DFT results

DFT (r2SCAN) predicts that C5 Ti4 W1 [R-3m, #166] has a magnetic moment of 0.0 Bohr magnetons per atom.
PBEsol+SOC gives Fe2 Ni1 W1 [P4/mmm, #123] a magnetic moment of 0.4 Bohr magnetons per atom.
BEEF-vdW predicts that Cl6 Rh1 Sr1 [R-3m, #166] has a magnetic moment of 0.1 Bohr magnetons per atom.
DFT (r2SCAN) predicts that Al8 Fe9 Sc2 [R-3m, #166] has a magnetic moment of 0.9 Bohr magnetons per atom.
r²SCAN+U predicts that Cr7 O12 Ti1 [P1, #1] has a magnetic moment of 0.1 Bohr magnetons per atom.
r²SCAN+rVV10 gives Pd2SeS [I4/mmm] a magnetic moment of 0.0 Bohr magnetons per atom.
DFT (r2SCAN) predicts that AgInS2 (silver indium sulfide) [P3m1, #156] has a magnetic moment of 0.0 Bohr magnetons per atom.
r²SCAN+rVV10 predicts that Ag2 Te3 Ti1 [C2/m, #12] has a magnetic moment of 0.0 Bohr magnetons per atom.
DFT (r2SCAN) gives TiCo4Sn [F-43m] a magnetic moment of 1.0 Bohr magnetons per atom.
r²SCAN+rVV10 predicts that Ag16 Cd7 Mo1 Se24 Si8 Te8 [Cm, #8] has a magnetic moment of 0.0 Bohr magnetons per atom.
PBEsol+SOC gives Rb2UF6 [P-62m] a magnetic moment of 0.2 Bohr magnetons per atom.
HSE12 gives Ni2 O6 Sr1 [P-31m, #162] a magnetic moment of 0.2 Bohr magnetons per atom.
DFT (r2SCAN) gives C1 Mg1 Sc3 [Pm-3m, #221] a magnetic moment of 0.2 Bohr magnetons per atom.
DFT (r2SCAN) predicts that Y5Cu2Zn [I4/mcm] has a magnetic moment of 0.1 Bohr magnetons per atom.
DFT-PBEsol gives La1 Mn1 O6 Sb1(11-20) [P312, #149] (thickness t = 10.2 Å) a magnetic moment of 0.3 Bohr magnetons per atom.
DFT (r2SCAN) predicts that P1 Ru1 Se1 [P21/c, #14] has a magnetic moment of 0.0 Bohr magnetons per atom.